Computed values

r2SCAN meta-GGA run on MgSiTeO₆ (space group P3̄1c, trigonal), (101̄0) face, top layer SiO₂ (out of SiTeO₂), then 2 O, Te (out of SiTeO₂) and 2 O, from the bulk band edges finished: surface ionization potential (IP) = 6.56 eV
r2SCAN+rVV10 run on Sc₃Cu₂CsTe₆ (space group C2/m, monoclinic), (010) face, top layer Sc3Cu2CsTe6, then Sc3Cu2CsTe6, from the bulk band edges finished: surface ionization potential (IP) = 4.33 eV
r2SCAN+rVV10 run on Ba4TiAs4 (space group P-43n), (210) surface, ending in BaAs (out of Ba5As) over 3 Ba (out of Ba5As), BaAs, BaAs5, Ti, Ba5As (out of Ba5As2) and Ba2As5, from the bulk band edges finished: surface ionization potential (IP) = 3.27 eV
HSE06 hybrid DFT run on FeCu₂GeS₄ (space group I4̄2m, tetragonal), (001) face, top layer half a plane of Cu, then 2 S, from the bulk band edges finished: surface ionization potential (IP) = 5.50 eV
HSE06 hybrid DFT run on MnMgSi₂O₆ (space group C2/c, monoclinic), (010) face, top layer MgO₂, then MnO₂, from the bulk band edges finished: surface ionization potential (IP) = 7.05 eV
r2SCAN+D3(BJ) run on Mg₂SeI₂ (space group P3̄m1, trigonal), isolated sheet, 1-layer finished: surface ionization potential (IP) = 6.44 eV
HSE06 hybrid DFT run on rhombohedral NaAsF6 (space group R-3), (01-12) surface, ending in F over 2 F, from the bulk band edges finished: surface ionization potential (IP) = 11.68 eV
r2SCAN+rVV10 run on Pb₂Sb₂Te₅ (space group P3̄m1, trigonal), (0001) face finished: surface ionization potential (IP) = 5.35 eV